Within r²SCAN+rVV10, ZrRb$_{2}$Se$_{3}$ (Cmcm) is found to have an electric field gradient V$_{zz}$ at Rb of -3.20 ×10²¹ V/m², a η$_{Q}$(Rb) of 0.93, a Rb quadrupolar coupling magnitude of 10.3 MHz, a highest ν$_{NQR}$(Rb) of 5.87 MHz, an electric field gradient V$_{zz}$ at Zr of 3.27 ×10²¹ V/m² and a η$_{Q}$(Zr) of 0.91.
Within r²SCAN, InPF$_{6}$ (R-3m) is found to have an electric field gradient V$_{zz}$ at F of 18.7 ×10²¹ V/m² and a η$_{Q}$(F) of 0.08.
Mg4HfPd15 (P4/mmm) was studied in r²SCAN, where its electric field gradient V$_{zz}$ at Hf equals -1.30 ×10²¹ V/m², its η$_{Q}$(Hf) equals 0.00, its Hf quadrupolar coupling magnitude equals 106 MHz and its highest ν$_{NQR}$(Hf) equals 22.8 MHz.
AgLaBaS$_{3}$ (C2/m) was studied in r²SCAN+rVV10, where its electric field gradient V$_{zz}$ at La equals 2.58 ×10²¹ V/m², its η$_{Q}$(La) equals 0.99, its La quadrupolar coupling magnitude equals 12.8 MHz and its highest ν$_{NQR}$(La) equals 2.46 MHz.
Within r²SCAN, Zr$_{2}$O (P-3m1) is found to have an electric field gradient V$_{zz}$ at Zr of 1.31 ×10²¹ V/m², a η$_{Q}$(Zr) of 0.00, a Zr quadrupolar coupling magnitude of 5.60 MHz, a highest ν$_{NQR}$(Zr) of 1.68 MHz, an electric field gradient V$_{zz}$ at O of -1.52 ×10²¹ V/m² and a η$_{Q}$(O) of 0.00.
MnGeOTe (P2$_{1}$/m) was studied in r²SCAN, where its electric field gradient V$_{zz}$ at Mn equals -0.88 ×10²¹ V/m², its η$_{Q}$(Mn) equals 0.23, its Mn quadrupolar coupling magnitude equals 7.01 MHz, its highest ν$_{NQR}$(Mn) equals 2.08 MHz, its electric field gradient V$_{zz}$ at Ge equals -20.8 ×10²¹ V/m² and its η$_{Q}$(Ge) equals 0.32.
Within r²SCAN, SnHf$_{2}$La (Cmcm) is found to have an electric field gradient V$_{zz}$ at La of -1.69 ×10²¹ V/m², a η$_{Q}$(La) of 0.01, a La quadrupolar coupling magnitude of 8.41 MHz, a highest ν$_{NQR}$(La) of 1.80 MHz, an electric field gradient V$_{zz}$ at Sn of 1.52 ×10²¹ V/m² and a η$_{Q}$(Sn) of 0.04.
Within r²SCAN+rVV10, NbMnTl$_{6}$S$_{8}$ (P-43m) is found to have an electric field gradient V$_{zz}$ at Mn of 0.00 ×10²¹ V/m² and an electric field gradient V$_{zz}$ at Nb of 0.00 ×10²¹ V/m².
Within r²SCAN+rVV10, C$_{24}$H$_{32}$Br$_{2}$N$_{4}$O$_{6}$ (P-1) is found to have an electric field gradient V$_{zz}$ at Br of 76.0 ×10²¹ V/m², a η$_{Q}$(Br) of 0.09, a Br quadrupolar coupling magnitude of 567 MHz and a highest ν$_{NQR}$(Br) of 284 MHz.
GaCdCl$_{4}$ (P-1) was studied in r²SCAN+rVV10, where its electric field gradient V$_{zz}$ at Cd equals -16.0 ×10²¹ V/m², its η$_{Q}$(Cd) equals 0.04, its electric field gradient V$_{zz}$ at Ga equals -2.91 ×10²¹ V/m², its η$_{Q}$(Ga) equals 0.01, its Ga quadrupolar coupling magnitude equals 12.0 MHz and its highest ν$_{NQR}$(Ga) equals 6.01 MHz.
Pt$_{7}$PdSi$_{2}$ (I4/mmm) was studied in r²SCAN, where its electric field gradient V$_{zz}$ at Pd equals -1.97 ×10²¹ V/m², its η$_{Q}$(Pd) equals 0.00, its Pd quadrupolar coupling magnitude equals 31.5 MHz, its highest ν$_{NQR}$(Pd) equals 9.45 MHz and its η$_{Q}$(Si) equals 0.00.
Within r²SCAN+rVV10, Sr2ThS4 (Pbam) is found to have an electric field gradient V$_{zz}$ at Sr of 3.78 ×10²¹ V/m², a η$_{Q}$(Sr) of 0.67, a Sr quadrupolar coupling magnitude of 27.9 MHz, a highest ν$_{NQR}$(Sr) of 4.48 MHz, an electric field gradient V$_{zz}$ at Th of 23.2 ×10²¹ V/m² and a η$_{Q}$(Th) of 0.61.
Within r²SCAN+rVV10, AgAsSe (Pnma) is found to have an electric field gradient V$_{zz}$ at Se of 36.2 ×10²¹ V/m² and a η$_{Q}$(Se) of 0.28.
GaZn$_{4}$Pt$_{3}$La$_{2}$ (P-4m2) was studied in r²SCAN, where its electric field gradient V$_{zz}$ at La equals 4.62 ×10²¹ V/m², its η$_{Q}$(La) equals 0.33, its La quadrupolar coupling magnitude equals 23.0 MHz, its highest ν$_{NQR}$(La) equals 4.88 MHz, its electric field gradient V$_{zz}$ at Ga equals -4.88 ×10²¹ V/m² and its η$_{Q}$(Ga) equals 0.00.
ZnY$_{3}$Ge$_{2}$ (Pnma) was studied in r²SCAN, where its electric field gradient V$_{zz}$ at Zn equals -1.08 ×10²¹ V/m², its η$_{Q}$(Zn) equals 0.93, its Zn quadrupolar coupling magnitude equals 3.18 MHz and its highest ν$_{NQR}$(Zn) equals 0.851 MHz.
Within r²SCAN, Mn$_{4}$CrTi$_{3}$ (P4/mmm) is found to have an electric field gradient V$_{zz}$ at Cr of -1.55 ×10²¹ V/m², a η$_{Q}$(Cr) of 0.00, a Cr quadrupolar coupling magnitude of 5.63 MHz and a highest ν$_{NQR}$(Cr) of 2.82 MHz.
Within r²SCAN, Zn$_{5}$Sc (C2/m) is found to have an electric field gradient V$_{zz}$ at Sc of -1.77 ×10²¹ V/m², a η$_{Q}$(Sc) of 0.44, a Sc quadrupolar coupling magnitude of 9.43 MHz and a highest ν$_{NQR}$(Sc) of 1.98 MHz.
La2MgNi3Ga4 (P-4m2) was studied in r²SCAN, where its electric field gradient V$_{zz}$ at La equals 8.01 ×10²¹ V/m², its η$_{Q}$(La) equals 0.10, its La quadrupolar coupling magnitude equals 39.9 MHz, its highest ν$_{NQR}$(La) equals 8.54 MHz, its electric field gradient V$_{zz}$ at Mg equals -0.34 ×10²¹ V/m² and its η$_{Q}$(Mg) equals 0.00.
Ti$_{4}$GeAs$_{7}$ (Pm) was studied in r²SCAN, where its electric field gradient V$_{zz}$ at Ge equals -16.5 ×10²¹ V/m², its η$_{Q}$(Ge) equals 0.02, its Ge quadrupolar coupling magnitude equals 78.1 MHz and its highest ν$_{NQR}$(Ge) equals 13.0 MHz.
Within r²SCAN+U, RhMnO$_{4}$ (Cmmm) is found to have an electric field gradient V$_{zz}$ at Mn of 3.30 ×10²¹ V/m², a η$_{Q}$(Mn) of 0.62, a Mn quadrupolar coupling magnitude of 26.3 MHz, a highest ν$_{NQR}$(Mn) of 7.42 MHz, an electric field gradient V$_{zz}$ at Rh of -8.48 ×10²¹ V/m² and a η$_{Q}$(Rh) of 0.67.
Within r²SCAN+U, RuFeBa$_{4}$O$_{8}$ (Cmmm) is found to have an electric field gradient V$_{zz}$ at Fe of -9.86 ×10²¹ V/m², a η$_{Q}$(Fe) of 0.01, an electric field gradient V$_{zz}$ at Ru of -1.67 ×10²¹ V/m², a η$_{Q}$(Ru) of 0.21, a Ru quadrupolar coupling magnitude of 18.6 MHz and a highest ν$_{NQR}$(Ru) of 5.54 MHz.
Within r²SCAN+rVV10, Sr3P2 (Ia-3) is found to have an electric field gradient V$_{zz}$ at Sr of -5.60 ×10²¹ V/m², a η$_{Q}$(Sr) of 0.60, a Sr quadrupolar coupling magnitude of 41.3 MHz and a highest ν$_{NQR}$(Sr) of 6.68 MHz.
Within r²SCAN, PdRb$_{2}$CsF$_{5}$ (P4/mbm) is found to have an electric field gradient V$_{zz}$ at Cs of -5.91 ×10²¹ V/m², a η$_{Q}$(Cs) of 0.00, a Cs quadrupolar coupling magnitude of 0.490 MHz, a highest ν$_{NQR}$(Cs) of 0.105 MHz, an electric field gradient V$_{zz}$ at Rb of -5.07 ×10²¹ V/m² and a η$_{Q}$(Rb) of 0.43.
CuPtNi$_{2}$ (Cmmm) was studied in r²SCAN, where its electric field gradient V$_{zz}$ at Ni equals -1.41 ×10²¹ V/m², its Ni quadrupolar coupling magnitude equals 5.53 MHz, its highest ν$_{NQR}$(Ni) equals 2.81 MHz, its electric field gradient V$_{zz}$ at Cu equals -1.85 ×10²¹ V/m² and its η$_{Q}$(Cu) equals 0.39.